Simulation summary

[DFT-r2SCAN] CaRhIrGa2 (P4/nmm): V/N = 18.1 A^3/atom
[r²SCAN+rVV10 shifted to the HSE06 gap] Ba₄SnI₄ (C2/m, monoclinic): calculated optical absorption onset relative to Eg = 0.09 eV, energy at which direct absorption first reaches 10 per micrometre = 1.53 eV, absorption coefficient at 589 nm from direct transitions = 18 per μm, ideal solar cell efficiency η (thickness L = 0.5 μm, direct absorption) = 17.0 %